triclinic CuMn7(PO4)12 (P1, No. 1) by r2SCAN+U → spin polarisation at Fermi level 98 %
monoclinic CuV3O8 (Cm, No. 8) by r²SCAN → spin polarisation at Fermi level -100 %